Simulation summary

r²SCAN run on Bi in Si(001) at +1.8% strain under Br at Δμ = −0.47 eV finished: specific surface energy = 0.782 J m-2, surface-clearing potential = -1.10 eV, mean surface stress = 0.0858 N/m, distance in Δμ to the closest phase boundary = 0.61 eV, energy change upon segregation ΔE_seg = -2.07 eV